DFT results

## TiSi$_2$C$_3$ (P3m1)
PET-OMAD-S (machine-learned potential) results
lowest optical phonon at the zone centre (negative if imaginary): 124.5 cm⁻¹
mean linear thermal expansion coefficient at 300 K: 2.379 10⁻⁶/K
thermal expansion coefficient across the c axis at 300 K: 3.324 10⁻⁶/K
thermal expansion coefficient along the c axis at 300 K: 0.489 10⁻⁶/K
mean Grüneisen parameter at 300 K: 0.590
heat capacity at constant pressure at 300 K: 92.88 J/(mol K)

## Hf$_3$ZrC$_4$ (Pmmm)
r2SCAN results
lowest optical phonon at the zone centre (negative if imaginary): 126.1 cm⁻¹
mean linear thermal expansion coefficient at 300 K: 5.532 10⁻⁶/K
mean Grüneisen parameter at 300 K: 1.648
heat capacity at constant pressure at 300 K: 152.16 J/(mol K)
entropy at 298.15 K: 152.32 J/(mol K)

## AlPS$_2$Se$_2$ (P1)
r2SCAN results
lowest optical phonon at the zone centre (negative if imaginary): 76.50 cm⁻¹
mean linear thermal expansion coefficient at 300 K: 11.24 10⁻⁶/K
mean Grüneisen parameter at 300 K: 0.548
heat capacity at constant pressure at 300 K: 129.90 J/(mol K)
entropy at 298.15 K: 171.78 J/(mol K)

## Ni$_2$CuIn (P4/mmm)
r2SCAN results
lowest optical phonon at the zone centre (negative if imaginary): 129.0 cm⁻¹
mean linear thermal expansion coefficient at 300 K: 13.37 10⁻⁶/K
mean Grüneisen parameter at 300 K: 2.121
heat capacity at constant pressure at 300 K: 97.80 J/(mol K)
entropy at 298.15 K: 133.28 J/(mol K)

## AuBS$_2$ (P2$_1$)
PBEsol results
lowest optical phonon at the zone centre (negative if imaginary): 56.60 cm⁻¹
mean linear thermal expansion coefficient at 300 K: 9.268 10⁻⁶/K
mean Grüneisen parameter at 300 K: 0.884
heat capacity at constant pressure at 300 K: 80.84 J/(mol K)
entropy at 298.15 K: 106.84 J/(mol K)

## Al2PAs (P21/m)
PBEsol results
lowest optical phonon at the zone centre (negative if imaginary): 59.42 cm⁻¹
mean linear thermal expansion coefficient at 300 K: 3.656 10⁻⁶/K
mean Grüneisen parameter at 300 K: 0.484
heat capacity at constant pressure at 300 K: 86.56 J/(mol K)
entropy at 298.15 K: 100.56 J/(mol K)

## BaSr$_2$S$_3$ (P$\bar{3}$m1)
PBEsol results
lowest optical phonon at the zone centre (negative if imaginary): 74.94 cm⁻¹
mean linear thermal expansion coefficient at 300 K: 13.05 10⁻⁶/K
thermal expansion coefficient across the c axis at 300 K: 13.08 10⁻⁶/K
thermal expansion coefficient along the c axis at 300 K: 12.99 10⁻⁶/K
mean Grüneisen parameter at 300 K: 1.419
heat capacity at constant pressure at 300 K: 145.08 J/(mol K)

## cristobalite-type BPO$_4$, under 4 GPa pressure
PBEsol results
lowest optical phonon at the zone centre (negative if imaginary): 247.4 cm⁻¹
mean linear thermal expansion coefficient at 300 K: 6.347 10⁻⁶/K
mean Grüneisen parameter at 300 K: 0.572
heat capacity at constant pressure at 300 K: 78.06 J/(mol K)
entropy at 298.15 K: 61.56 J/(mol K)
experimental value: BPO4 (I-4) at ambient pressure: linear thermal expansion coefficient 9 10⁻⁶/K (298 to 1273 K)

## TiTaW2 (F-43m)
PBEsol results
lowest optical phonon at the zone centre (negative if imaginary): 148.4 cm⁻¹
mean linear thermal expansion coefficient at 300 K: 6.055 10⁻⁶/K
mean Grüneisen parameter at 300 K: 1.709
heat capacity at constant pressure at 300 K: 98.28 J/(mol K)
entropy at 298.15 K: 137.20 J/(mol K)

## PtIr (Pmmn)
r2SCAN results
lowest optical phonon at the zone centre (negative if imaginary): 86.22 cm⁻¹
mean linear thermal expansion coefficient at 300 K: 7.526 10⁻⁶/K
mean Grüneisen parameter at 300 K: 2.589
heat capacity at constant pressure at 300 K: 50.58 J/(mol K)
entropy at 298.15 K: 76.58 J/(mol K)

## MoAl (Cmmm)
r2SCAN results
lowest optical phonon at the zone centre (negative if imaginary): 99.54 cm⁻¹
mean linear thermal expansion coefficient at 300 K: 7.550 10⁻⁶/K
mean Grüneisen parameter at 300 K: 1.742
heat capacity at constant pressure at 300 K: 45.72 J/(mol K)
entropy at 298.15 K: 51.20 J/(mol K)

## PtSe (P4$_2$/mmc)
PBEsol results
lowest optical phonon at the zone centre (negative if imaginary): 90.21 cm⁻¹
mean linear thermal expansion coefficient at 300 K: 3.396 10⁻⁶/K
mean Grüneisen parameter at 300 K: 0.617
heat capacity at constant pressure at 300 K: 46.92 J/(mol K)
entropy at 298.15 K: 70.62 J/(mol K)

## Ga$_4$C$_2$SSe (I$\bar{4}$)
PBEsol results
lowest optical phonon at the zone centre (negative if imaginary): 102.5 cm⁻¹
mean electronic relative permittivity: 8.543
mean linear thermal expansion coefficient at 300 K: 5.843 10⁻⁶/K
mean Grüneisen parameter at 300 K: 0.906
heat capacity at constant pressure at 300 K: 163.52 J/(mol K)
entropy at 298.15 K: 192.24 J/(mol K)

## MgHfAu$_2$ (Fm$\bar{3}$m)
PET-OMAD-S (machine-learned potential) results
lowest optical phonon at the zone centre (negative if imaginary): 68.38 cm⁻¹
mean linear thermal expansion coefficient at 300 K: 12.21 10⁻⁶/K
mean Grüneisen parameter at 300 K: 2.093
heat capacity at constant pressure at 300 K: 98.24 J/(mol K)
entropy at 298.15 K: 175.72 J/(mol K)

## In$_2$AsSb (R$\bar{3}$m)
PBEsol results
lowest optical phonon at the zone centre (negative if imaginary): 78.16 cm⁻¹
mean linear thermal expansion coefficient at 300 K: 17.99 10⁻⁶/K
mean Grüneisen parameter at 300 K: 2.053
heat capacity at constant pressure at 300 K: 102.56 J/(mol K)
entropy at 298.15 K: 190.84 J/(mol K)

## TiAl (Pnma)
r2SCAN results
lowest optical phonon at the zone centre (negative if imaginary): 156.6 cm⁻¹
mean linear thermal expansion coefficient at 300 K: 8.727 10⁻⁶/K
mean Grüneisen parameter at 300 K: 1.398
heat capacity at constant pressure at 300 K: 45.06 J/(mol K)
entropy at 298.15 K: 45.96 J/(mol K)
experimental value: TiAl (P4/mmm): heat capacity 48.6 J/(mol K), standard entropy 52.3 J/(mol K) (298 K); TiAl (γ, P4/mmm): linear thermal expansion coefficient 11 10⁻⁶/K (polycrystal, 300 K)